DFT results

trigonal TaNb2Fe8Al (space group P3m1) | DFT-r2SCAN | magnitude of the Ta spin magnetic moment with spin-orbit coupling 0.37 μB | magnitude of the Fe spin magnetic moment with spin-orbit coupling 2.41 μB | spin contribution to the total magnetic moment with SOC 15.90 μB per formula unit
tetragonal Ti2Ni9Pt (space group P4/mmm) | DFT-r2SCAN | magnitude of the Pt spin magnetic moment with spin-orbit coupling 0.15 μB | spin contribution to the total magnetic moment with SOC 1.29 μB per formula unit
rhombohedral CeIn2GaI6 (space group R3) | r2SCAN+U | magnitude of the Ce spin magnetic moment with spin-orbit coupling 1.02 μB | spin contribution to the total magnetic moment with SOC 0.99 μB per formula unit
CaCePt2As2 (space group P-3m1) | DFT-r2SCAN | magnitude of the Ce spin magnetic moment with spin-orbit coupling 0.81 μB | spin contribution to the total magnetic moment with SOC 0.75 μB per formula unit
tetragonal Mn2FeSnN (space group P4/mmm) | DFT-r2SCAN | magnitude of the Mn spin magnetic moment with spin-orbit coupling 3.16 μB | magnitude of the Fe spin magnetic moment with spin-orbit coupling 2.46 μB | spin contribution to the total magnetic moment with SOC 2.68 μB per formula unit
cubic HfCo4Ni (space group F-43m) | DFT-r2SCAN | magnitude of the Hf spin magnetic moment with spin-orbit coupling 0.33 μB | magnitude of the Co spin magnetic moment with spin-orbit coupling 1.76 μB | magnitude of the Ni spin magnetic moment with spin-orbit coupling 0.60 μB | spin contribution to the total magnetic moment with SOC 6.54 μB per formula unit
CoNi9Pt2 (space group P4/mmm) | DFT-r2SCAN | magnitude of the Co spin magnetic moment with spin-orbit coupling 2.10 μB | magnitude of the Ni spin magnetic moment with spin-orbit coupling 0.86 μB | magnitude of the Pt spin magnetic moment with spin-orbit coupling 0.34 μB | spin contribution to the total magnetic moment with SOC 9.81 μB per formula unit
monoclinic HfMnZn11 (space group C2/m) | DFT-r2SCAN | magnitude of the Mn spin magnetic moment with spin-orbit coupling 3.50 μB
Pb2InNpCl8 (space group P2/m) | r2SCAN+rVV10 | magnitude of the Np spin magnetic moment with spin-orbit coupling 3.54 μB | spin contribution to the total magnetic moment with SOC 3.87 μB per formula unit
CsPb2MnBr8 (space group P-1) | r2SCAN+U+rVV10 | magnitude of the Mn spin magnetic moment with spin-orbit coupling 4.15 μB | spin contribution to the total magnetic moment with SOC 4.01 μB per formula unit
monoclinic HgRuF5 (space group C2/c) | r2SCAN+rVV10 | magnitude of the Ru spin magnetic moment with spin-orbit coupling 0.64 μB
orthorhombic Ba5Pt2GaO11 (space group Pnma) | DFT-r2SCAN | magnitude of the Pt spin magnetic moment with spin-orbit coupling 0.07 μB | spin contribution to the total magnetic moment with SOC 0.39 μB per formula unit